Calculated properties

C8H15Cl3HgN2 (Cc); r2SCAN+rVV10; shear modulus: 3.8 GPa; Young's modulus: 10.3 GPa; negative ratio of transverse to axial strain: 0.35; ρ_calc: 2.34 g/cm3; K: 10.9 GPa; universal anisotropy index (5G_V/GR + KV/KR − 6): 3.4
barium gold oxide (Ba₇Au₄O) (C2/m); DFT (r2SCAN); shear modulus: 8.5 GPa; Young's modulus: 22.8 GPa; negative ratio of transverse to axial strain: 0.34; ρ_calc: 6.68 g/cm3; K: 24.2 GPa; universal anisotropy index (5G_V/GR + KV/KR − 6): 3.0
C₁₁H₁₄N₂O₅ (P2₁); r2SCAN+rVV10; shear modulus: 6.7 GPa; Young's modulus: 16.8 GPa; negative ratio of transverse to axial strain: 0.26; ρ_calc: 1.50 g/cm3; K: 9.9 GPa; universal anisotropy index (5G_V/GR + KV/KR − 6): 2.0
AgZnAl₁₄ intermetallic (Amm2); DFT (r2SCAN); shear modulus: 34.9 GPa; Young's modulus: 93.0 GPa; negative ratio of transverse to axial strain: 0.33; ρ_calc: 3.58 g/cm3; K: 91.9 GPa; universal anisotropy index (5G_V/GR + KV/KR − 6): 0.10
NiCu₁₂Ga₃ intermetallic (P4/mmm); DFT (r2SCAN); shear modulus: 53 GPa; Young's modulus: 142 GPa
Mn₂FeGa intermetallic (Imm2); DFT (r2SCAN); shear modulus: 70 GPa
scheelite-type Mo₂LaNaO₈ (I4̄); DFT (r2SCAN); shear modulus: 32.1 GPa; Young's modulus: 83.8 GPa; negative ratio of transverse to axial strain: 0.30; ρ_calc: 4.83 g/cm3; K: 70.9 GPa; universal anisotropy index (5G_V/GR + KV/KR − 6): 0.44; vs lab value: Mo2LaNaO8 (scheelite, I41/a): density = 4.79 g/cm³ (single crystal)
sodium magnesium manganese oxide (Na₂MgMnO₄) (P2/m); r2SCAN+U; shear modulus: 88 GPa; Young's modulus: 213 GPa
SnCdCu₂Te₂Se₂ (C2); r2SCAN+rVV10; shear modulus: 21 GPa; Young's modulus: 56 GPa
manganese rhodium antimonide (MnRhSb₆) (C2/m); DFT (r2SCAN); shear modulus: 43 GPa; Young's modulus: 105 GPa
Sc₂PtAl₃ intermetallic (P6₃/mmc); DFT (r2SCAN); shear modulus: 84.4 GPa; Young's modulus: 205 GPa; negative ratio of transverse to axial strain: 0.22; ρ_calc: 5.86 g/cm3; K: 121 GPa; universal anisotropy index (5G_V/GR + KV/KR − 6): 0.03
lanthanum tin telluride (La₂SnTe) (R3̄m); r2SCAN+rVV10; shear modulus: 27.8 GPa; Young's modulus: 70.5 GPa; negative ratio of transverse to axial strain: 0.27; ρ_calc: 6.21 g/cm3; K: 51.1 GPa; universal anisotropy index (5G_V/GR + KV/KR − 6): 2.0
CuAu3 (Pm-3m); DFT (r2SCAN); shear modulus: 27.9 GPa; Young's modulus: 79.0 GPa; negative ratio of transverse to axial strain: 0.41; ρ_calc: 16.9 g/cm3; K: 154 GPa; universal anisotropy index (5G_V/GR + KV/KR − 6): 0.75
CaPtGa₅ intermetallic (P4/mmm); DFT (r2SCAN); shear modulus: 39.6 GPa; Young's modulus: 101 GPa; negative ratio of transverse to axial strain: 0.28; ρ_calc: 7.47 g/cm3; K: 76.1 GPa; universal anisotropy index (5G_V/GR + KV/KR − 6): 0.41
scandium iron telluride (Sc₇Fe₂Te₂) (Imm2); DFT (r2SCAN); shear modulus: 41.6 GPa; Young's modulus: 104 GPa; negative ratio of transverse to axial strain: 0.25; ρ_calc: 4.70 g/cm3; K: 69.7 GPa; universal anisotropy index (5G_V/GR + KV/KR − 6): 0.15
cobalt palladium telluride (Co₂Pd₇Te₆) (C2); DFT (r2SCAN); shear modulus: 30 GPa; Young's modulus: 80 GPa